First-principles data

## MnSb2 (manganese diantimonide) (space group Pa-3)
DFT-PBEsol results
volume of the unit cell (12 atoms): 270.7 Å³

## Au4As5P (space group Cm)
PET-OMat-S (machine-learned potential) results
volume of the unit cell: 453.0 Å³
number of formula units Z: 2

## K2Au3Tl (space group P63/mmc)
DFT-PBEsol results
volume of the unit cell (Z = 2): 290.2 Å³

## NiAg5In4 (space group C2/m)
DFT-PBEsol results
volume of the unit cell: 398.7 Å³
number of formula units Z: 2
volume per atom: 19.93 Å³

## L10 CoPd
DFT-PBEsol results
volume of the unit cell (Z = 1): 25.40 Å³
volume per atom: 12.70 Å³

## MgNi2H3 (space group I4/mmm)
DFT-r2SCAN results
volume of the unit cell (12 atoms): 92.76 Å³

## Fe6Be3Ga2Si5 (space group P4/mmm)
DFT-PBEsol results
volume of the unit cell (Z = 1): 167.5 Å³
volume per atom: 10.47 Å³

## NbSBr (space group R3m)
r²SCAN+rVV10 results
volume of the unit cell (hexagonal axes): 804.2 Å³
number of atoms in the cell: 36
volume per atom: 22.34 Å³

## wurtzite indium arsenide (space group P63mc)
DFT-r2SCAN results
volume of the unit cell (Z = 2): 114.0 Å³

## SrZnO2 (strontium zinc oxide) (space group Cmcm)
DFT (LDA) results
volume of the unit cell: 210.7 Å³
number of formula units Z: 4

## CsSmSe2 (space group R-3m)
r²SCAN+rVV10 results
volume of the unit cell (hexagonal axes, Z = 3): 400.6 Å³

## Re2O5(SO4)2 (space group Pbcm)
r²SCAN+rVV10 results
volume of the unit cell (68 atoms): 852.0 Å³
volume per atom: 12.53 Å³

## PdPtCl4 (space group Pc)
PBE+D3(BJ) results
volume of the unit cell: 273.6 Å³
number of formula units Z: 2
volume per atom: 22.80 Å³

## NaCl-type neodymium monotelluride
DFT-r2SCAN results
volume of the unit cell (Z = 4): 257.2 Å³

## In4SiC4 (space group P63mc)
DFT-PBEsol results
volume of the unit cell: 276.8 Å³
number of formula units Z: 2

## TlSb5S8 (space group Pc)
r²SCAN+rVV10 results
volume of the unit cell: 1438 Å³
number of formula units Z: 4
volume per atom: 25.68 Å³

## BeZnSnGeP4 (space group I-4)
PET-OMAD-S (machine-learned potential) results
volume of the unit cell (16 atoms): 314.8 Å³
volume per atom: 19.68 Å³

## Ba13Nb6Mo10O48 (space group C2)
DFT-PBEsol results
volume of the unit cell: 2045 Å³
number of atoms in the cell: 154
volume per atom: 13.28 Å³

## ScSb (scandium antimonide) (space group P63/mmc)
DFT-r2SCAN results
volume of the unit cell (4 atoms): 125.6 Å³
volume per atom: 31.39 Å³

## NbWAlCu (space group Pmm2)
PET-OMat-S (machine-learned potential) results
volume of the unit cell (4 atoms): 61.89 Å³
volume per atom: 15.47 Å³

## Mg4N (space group Pm-3m)
revPBE results
volume of the unit cell: 89.32 Å³
number of atoms in the cell: 5

## MgCdZnO3 (space group P-3m1)
DFT-PBEsol results
volume of the unit cell: 127.5 Å³
number of formula units Z: 2
volume per atom: 10.63 Å³

## ScRhCuSi2 (space group I-4m2)
PET-OMat-S (machine-learned potential) results
volume of the unit cell (Z = 2): 151.5 Å³

## TiSn7O16 (space group C2)
DFT-PBEsol results
volume of the unit cell: 563.6 Å³
number of atoms in the cell: 48

## NaCl-type cadmium telluride
MACE-MPA-0 (machine-learned potential) results
volume of the unit cell: 231.9 Å³
number of atoms in the cell: 8
volume per atom: 28.99 Å³

## MnHF (space group Pmn21)
DFT-r2SCAN results
volume of the unit cell (Z = 2): 66.78 Å³

## C8H11N9O5 (space group P21/m)
r²SCAN+rVV10 results
volume of the unit cell (Z = 2): 638.2 Å³
volume per atom: 9.670 Å³

## Sc4RhCu2Sn (space group R-3m)
DFT-r2SCAN results
volume of the unit cell (hexagonal axes): 441.1 Å³
number of formula units Z: 3

## zinc-blende AlP (space group F-43m)
GFN1-xTB (tight binding) results
volume of the unit cell: 171.9 Å³
number of atoms in the cell: 8

## Sr2Te5Se (space group Cmm2)
DFT-HSE06 results
volume of the unit cell: 518.1 Å³
number of formula units Z: 2

## SrSc2SiO6 (space group P-1)
DFT-r2SCAN results
volume of the unit cell (Z = 4): 510.8 Å³

## ScTe (scandium monotelluride) (space group P63/mmc)
DFT-PBEsol results
volume of the unit cell: 195.3 Å³
number of atoms in the cell: 8